DFT results

Boltzmann equation in PET-MAD, on a structure that the potential relaxed and DFT didn't, with Zn's mass set to 27 run on ZnAl4As4Se (R3m), temperature: 300, mass of: Zn, mass: 27.0 finished: average lattice thermal conductivity at room temperature from the Boltzmann transport equation (machine-learned potential, mass of one element changed) = 40.06 W m-1 K-1, κL along the highest-κL direction with one element's mass modified (BTE, MLIP, 300 K) = 43.31 W m-1 K-1, lowest directional κL at room temperature from the phonon Boltzmann transport equation using a machine-learning interatomic potential, with one element's mass modified = 33.56 W m-1 K-1, ratio of maximum to minimum directional lattice thermal conductivity at room temperature from the Boltzmann transport equation with a machine learning potential and a modified atomic mass for one element = 1.29, directionally averaged lattice thermal conductivity of the isotopically pure crystal at room temperature from the Boltzmann transport equation using a machine-learned interatomic potential, with a modified mass for one element = 41.00 W m-1 K-1, phonon ⟨Γ/ω⟩ at room temperature (MLIP, BTE, modified mass for one element) = 0.52 %